indium oxide chloride (InOCl) (Pmmn, orthorhombic) by HSE06 => calculated minimum vertical gap between the valence and conduction bands 4.29 eV
Na3TbCl6 (R3, rhombohedral) by HSE06 (remark: 4f levels left out) => calculated minimum vertical gap between the valence and conduction bands 6.87 eV
YHfF7 (P21, monoclinic) by HSE06 => calculated minimum vertical gap between the valence and conduction bands 9.19 eV
lithium phosphate monobasic (LiH2PO4) (P21, monoclinic) by HSE06 => calculated minimum vertical gap between the valence and conduction bands 7.36 eV